{"compound": "orthorhombic Al2 Ga1 N4 Sc1", "space_group": "Pmm2", "system": "biaxially strained by -1% in the (001) plane", "method": "r2SCAN", "lowest optical phonon at the zone centre (negative if imaginary) [cm⁻¹]": 150.6, "mean electronic relative permittivity": 5.163, "long-wavelength refractive index (mean over directions)": 2.272}